First-principles data

According to r²SCAN with HSE06 band edges, the ScH2/β-Ga2O3(010) interface (remark: this method failed its lab check) has an n-type Schottky barrier of -0.03 eV and a p-type Schottky barrier of 4.22 eV. At the r²SCAN level, NiSe2 in C2/m, No. 12 (+1.2% equibiaxial strain in (001)) shows a length of lattice vector a of 18.52 Å, a cell length b of 3.624 Å, a unit-cell parameter c of 4.862 Å, a ρ_calc of 6.616 g/cm^3, an average distance from each atom to its closest neighbor of 2.411 Å and a d_min(Ni–first shell) of 2.397 Å. In the lab, unstrained NiSe2 (Pa-3) shows a density of 6.7948 g/cm³ (300 K). At the r²SCAN level, LiSrGaN2 in C2/m, No. 12 (T = 600 K) shows a phonon thermal conductivity (κ_ph) of 1.6 W m⁻¹ K⁻¹, a phonon thermal conductivity of the isotopically pure crystal of 1.6 W m⁻¹ K⁻¹, a κ_lat (grain size 100 nm) of 1.4 W m⁻¹ K⁻¹, a lattice thermal diffusivity α_L of 0.54 mm²/s, a constant-volume volumetric heat capacity ρc_v of 2.99 MJ/(m³ K) and a heat-capacity-weighted anharmonic phonon linewidth as a percentage of frequency of 5.5. According to r²SCAN+rVV10, C14H14B2CuN2O8S4 in P-1, No. 2 has a conduction-band density-of-states effective mass of 14 m0, a N_c at 300 K of 1.3e+21 cm⁻³, a CB1–CB2 separation within the CBM spin channel of 0.19 eV, an opposite-spin CB edge relative to the overall CB minimum of 0.18 eV, a hole density-of-states effective mass of 11 m0 and a N_v at 300 K of 8.8e+20 cm⁻³.